HSE06 gives monoclinic Ba3Ge2P4 (C2/c, no. 15) a calculated least direct gap of 1.43 eV and a calculated band gap with spin-orbit coupling of 1.14 eV.
r²SCAN+rVV10 predicts that tetragonal HfPSe (P4/nmm, no. 129) has a colour CIELAB (L*) of 63, a colour CIELAB (a*) of 5, a colour CIELAB (b*) of -4 and a colour CIELAB (C*) of 6.
r²SCAN+rVV10 predicts that orthorhombic SbNS2Cl6 (Immm, no. 71) has an electrons per atom (filled shells, S 3p) of 3.4, a band centre from the valence band top (filled shells, S 3p) of -3.10 eV, an electrons per atom (filled shells, Cl 3p) of 5.4 and a band centre from the valence band top (filled shells, Cl 3p) of -1.56 eV.
r²SCAN+U gives tetragonal U2BaRb2O7 (I4/mmm, no. 139) an energy of formation of -3.16 eV per atom.
r²SCAN+U gives rhombohedral BiZn2FeTi2P6O24 (R3, no. 146) a calculated least direct gap of 2.26 eV and a calculated band gap with spin-orbit coupling of 2.20 eV.
HSE06 gives P on Sc's site in amorphous Sc2O3 (remark: this method failed its lab check; a learned potential made the glass) a standard deviation over sites of the transition level above valence band (+2/+1) of 0.17 eV, a standard deviation over sites of the transition level above valence band (+1/0) of 0.25 eV, a standard deviation over sites of the transition level above valence band (0/-1) of 0.34 eV and a standard deviation over sites of the transition level above valence band (+2/0) of 0.15 eV.
HSE06 predicts that free carriers (electrons) in rhombohedral HoNaSe2 (R-3m, no. 166) has a highest power factor over relaxation time (300 K) of 12 ×10¹⁰ W/(m K² s), a highest power factor over relaxation time (600 K) of 33 ×10¹⁰ W/(m K² s) and a highest power factor over relaxation time (900 K) of 61 ×10¹⁰ W/(m K² s).
r²SCAN+rVV10 gives trigonal Cu2LaSrSb2 (P-3m1, no. 164) a shear modulus of 41.5 GPa, a Young's modulus of 103 GPa, a Poisson ratio of 0.24, a density of 6.58 g/cm³, a hydrostatic bulk modulus of 64.5 GPa and a universal anisotropy index of 0.21.
r2SCAN predicts that tetragonal Ag4LiF5 (I4, no. 79) has an electron density of states mass of 0.70 m_e, an effective density of conduction states at 300 K of 1.5e+19 per cm³, a hole mass of 3.7 m_e, a hole density of states mass of 16 m_e, an effective density of valence states at 300 K of 1.6e+21 per cm³ and a distance to the next valence band of 0.00 eV.
r2SCAN predicts that spinel MnLu2Se4(100) has a surface ionization energy of 5.69 eV.
r²SCAN+rVV10 gives γ-SeO2 a bulk modulus of 32 GPa.
PBEsol predicts that orthorhombic Cd2Ni3Ir3 (Pmmm, no. 47) has a lowest optical phonon at the zone centre (negative if imaginary) of 52.02 cm⁻¹.
r2SCAN gives tetragonal scheelite NbLuO4(101) (O termination above Lu) a calculated gap at face of 4.11 eV.
r2SCAN predicts that tetragonal Al4Cu3Mn(110) (P4/mmm, no. 123) (d_slab = 6.2 Å) has a surface energy of 1.25 J/m².
r²SCAN+rVV10 predicts that orthorhombic NbAg3Te2Se2 (Cmm2, no. 35) has a mean on site force constant (Ag) of 75 N/m, a mean on site force constant (Nb) of 265 N/m, a mean on site force constant (Te) of 124 N/m and a mean on site force constant (Se) of 136 N/m.
r2SCAN gives Fr2LiPd3F12 (R-3m) a net moment of 0.06 μB per atom.
HSE06 predicts that holes in ErAgGe (P-62m) has a Seebeck coefficient at 900 K (doping 1e+18 per cm³) of -12 μV/K, a Seebeck coefficient at 900 K (doping 1e+19 per cm³) of -11 μV/K, a Seebeck coefficient at 900 K (doping 1e+20 per cm³) of -3 μV/K and a Seebeck coefficient at 900 K (doping 1e+21 per cm³) of 56 μV/K.
r2SCAN gives tetragonal MnLi3O3 (P4_2/mnm, no. 136) a shear modulus of 39 GPa and a Young's modulus of 101 GPa.
HSE06 predicts that Ni(ClO4)2 (R-3) has a calculated band gap of 5.51 eV.
r²SCAN+rVV10 predicts that rhombohedral ThH2Br2 (R-3m, no. 166) has a mean Bader basin volume (Th) of 19.1 Å³, a mean Bader basin volume (H) of 6.0 Å³ and a mean Bader basin volume (Br) of 34.5 Å³.
PBEsol predicts that rhombohedral WMnF6 (R-3, no. 148) has a transverse speed of sound in a polycrystal of 1.518 km/s and an elastic Debye temperature of 196.3 K.
EAM (force field) gives TaAu3 (P-6m2) an elastic constant C44 of 14.17 GPa, a Poisson's ratio (Hill average) of 0.454, a longitudinal speed of sound in a polycrystal of 3.008 km/s, a transverse speed of sound in a polycrystal of 0.875 km/s and an elastic Debye temperature of 114.4 K.
r²SCAN+U+rVV10 predicts that monoclinic Ga2CuCl8 (P2_1/c, no. 14) has a Curie temperature of 0.73 K, a mean field temperature of 1.0 K, a Curie Weiss temperature of 1.0 K, a magnon bandwidth of 0.85 meV, a spin wave stiffness of 3.5 meV Å² and an exchange stiffness of 0.01 pJ/m.
r2SCAN gives tetragonal In2TiZr (P4/mmm, no. 123) a resistivity times mean free path along worst axis of 36.3 ×10⁻¹⁶ Ω m² and a spin polarisation of current of -24 %.